crystal	symmetry	system	method	remark	result
magnesium indium aluminum telluride MgInAlTe4	I-4, #82	-	DFT-r2SCAN	-	volume 34.3 Å³ per atom
Rb2CsNbO4	I-42m	-	PBE0	-	volume 25.3 Å³ per atom
Na2BeB2O5	C2/c, #15	self-trapped electron	DFT-r2SCAN	-	trapping energy 0.39 eV; level below conduction band 2.83 eV; distortion energy 2.44 eV
amorphous hafnium barium lanthanum oxide (Ba/(Hf+Ba+La) = 0.21, La/(Hf+Ba+La) = 0.19)	-	-	r²SCAN+rVV10	a learned potential made the glass	density 7.563 g/cm³; Young's modulus 86.018 GPa; mean coordination of the cations 6.332; mean bond length 2.332 Å; formation energy -3.649 eV/atom
Na3LiPa2Te6	C2/m	-	r²SCAN+rVV10	-	energy above hull 4 meV/atom; cohesive energy 3.96 eV/atom; density 5.73 g/cm³
KNa2SbSe3S	Cm, #8	-	DFT-r2SCAN	-	electron effective mass 0.80 electron masses
iron ruthenium gallium germanide Fe4Ru8Ga3Ge	R-3m, #166	-	DFT-r2SCAN	-	formation energy -0.23 eV per atom
La7PS5	Cmcm, #63	-	r²SCAN+rVV10	-	states at the Fermi level per eV per atom of its element (La 5d) 0.66; states at the Fermi level per eV per atom of its element (La 4f) 0.12; states at the Fermi level per eV per atom of its element (P 3p) 0.069; states at the Fermi level per eV per atom of its element (S 3p) 0.046